Calculated properties

When Zn$_{3}$MoZr$_{4}$ (No. 123) is calculated with r2SCAN meta-GGA, the spectral position of the reflectivity minimum is 690 nm and the minimum reflectance of the dip is 50 %.
When SnRhBaGe (No. 129) is calculated with r2SCAN meta-GGA, the zz component of the Ba electric-field-gradient tensor in its principal axis system is -12.2 ×10²¹ V/m², the electric field gradient asymmetry η at the barium nucleus is 0.00, the magnitude of e²qQ/h at the Ba site is 69.8 MHz, the highest ν$_{NQR}$(Ba) is 34.9 MHz, the zz component of the Rh electric-field-gradient tensor in its principal axis system is 1.75 ×10²¹ V/m² and the electric field gradient asymmetry η at the rhodium nucleus is 0.00.